When Fe₇Mn (space group Fm3̄m) is calculated with DFT-LDA (remark: doubtful), the cell volume is 309.7 Å³ and the number of formula units Z is 4.
When ZrSrO₂ (space group R3m) is calculated with MACE-MPA-0 (machine-learned potential), the cell volume (hexagonal axes, 12 atoms) is 217.4 Å³ and the volume per atom is 18.12 Å³.
We ran DFT (PBEsol) on ordered Ba₀.₅Sr₀.₅TiO₃ (space group Cm) and found that its cell volume is 246.4 Å³ and its number of atoms in the cell is 20.
We ran r2SCAN+rVV10 on MoSbO₅ (space group Cc) and found that its cell volume (Z = 8) is 697.2 Å³ and its volume per atom is 12.45 Å³.
When GaCr₃ (space group Pm3̄n) is calculated with r2SCAN meta-GGA, the cell volume is 114.7 Å³ and the number of formula units Z is 2.
When Zn₂TeSe (space group R3m) is calculated with HSE06+D3, the cell volume (hexagonal axes) is 297.8 Å³ and the number of formula units Z is 3.
When Al2In2AsSb3 (space group C2) is calculated with DFT (PBEsol), the cell volume is 481.0 Å³, the number of formula units Z is 2 and the volume per atom is 30.06 Å³.
When Pt₂Ti₅B₈ (space group Immm) is calculated with r2SCAN meta-GGA, the cell volume is 297.9 Å³ and the number of atoms in the cell is 30.